When zinc-blende magnesium telluride is calculated with a model fitted to full electron-phonon transport (PBEsol, on bands fitted to HSE06's, with spin-orbit coupling), the peak directionally averaged thermoelectric power factor for holes, predicted by a model fit to full matrix elements is 7.1 μW/(cm K²).